First-principles data

CaScS2F (P4/nmm); r2SCAN shifted to the HSE06 gap; calculated absorption threshold measured from the band-gap energy 1.77 eV; direct absorption edge (α = 10 μm⁻¹) 3.31 eV; direct optical absorption coefficient α at λ = 589 nm 0.72 per μm; theoretical maximum power conversion efficiency of a 0.5 μm thick solar cell from direct absorption 13.4 %
BaSrPuO6 (P312); r2SCAN shifted to the HSE06 gap; calculated absorption threshold measured from the band-gap energy 0.05 eV; direct absorption edge (α = 10 μm⁻¹) 3.70 eV; direct optical absorption coefficient α at λ = 589 nm 0.00 per μm; theoretical maximum power conversion efficiency of a 0.5 μm thick solar cell from direct absorption 10.3 %
Ag2MgMn2O6 (R-3); r2SCAN+U shifted to the HSE06 gap; calculated absorption threshold measured from the band-gap energy 0.08 eV; direct absorption edge (α = 10 μm⁻¹) 3.03 eV; direct optical absorption coefficient α at λ = 589 nm 0.00 per μm; theoretical maximum power conversion efficiency of a 0.5 μm thick solar cell from direct absorption 9.3 %
KPb2CeSe4 (P2/m); r2SCAN+rVV10 shifted to the HSE06 gap; calculated absorption threshold measured from the band-gap energy 0.66 eV; direct absorption edge (α = 10 μm⁻¹) 3.30 eV; direct optical absorption coefficient α at λ = 589 nm 0.012 per μm; theoretical maximum power conversion efficiency of a 0.5 μm thick solar cell from direct absorption 9.0 %